Simulation summary

At the r2SCAN+SOC level, conduction electrons in Cd(BH4)2 in P42nm shows a maximum S²σ/τ at 300 K of 3.3 ×10¹⁰ W/(m K² s), a maximum S²σ/τ at 600 K of 12 ×10¹⁰ W/(m K² s) and a maximum S²σ/τ at 900 K of 23 ×10¹⁰ W/(m K² s).
At the r2SCAN meta-GGA level, Ba3(UO2)2(As2O7)(AsO4)2 in C2/c shows a valence-band separation E_v1 − E_v2 of 0.00 eV.
According to r2SCAN meta-GGA, K8Au2OSe in Cmmm has an occupation n_4p per Se atom of 5.3 and a centroid of the occupied Se 4p PDOS (E_F = 0) of -2.23 eV.
At the r2SCAN meta-GGA level, TiAlB4 in Immm shows a DOS at the Fermi level of 0.20 per eV per atom.